Calculated properties

compound & symmetry & theory & field gradient Vzz (Ga) [×10²¹ V/m²] & field gradient's asymmetry (Ga) & quadrupole coupling size (Ga) [MHz] & highest NQR line (Ga) [MHz] & field gradient Vzz (P) [×10²¹ V/m²] & field gradient's asymmetry (P) \\
\hline
Na3GaP2 & Ibam & DFT (r2SCAN) & 0.55 & 0.16 & 2.27 & 1.14 & -5.45 & 0.22 \\